{"formula": "Li3Hg2PtO6", "sg": "C2/m", "xc": "DFT (r2SCAN)", "calculated band gap with spin-orbit coupling [eV]": 0.00}